Calculated properties

## BaBi2O6 (P-31m), (10-11) face, thickness t = 3.7 Å
PBEsol results
valence band maximum below the vacuum level: 6.38 eV

## bismuth orthophosphate (I41/a), (101) face
r2SCAN results
valence band maximum below the vacuum level: 6.33 eV